First-principles data

Calculations on ZnHgTe2 (space group R3m) with Stillinger-Weber (force field) yield a cell volume (hexagonal axes) of 370.6 Å³, a number of atoms in the cell of 12 and a volume per atom of 30.88 Å³.